First-principles data

Compound; Symmetry; Theory; Result
MnFeB2; No. 26; r²SCAN; net moment 4.37 μB per formula unit
K2PtAu3; R-3m; r²SCAN; total magnetic moment 0.00 μB/formula unit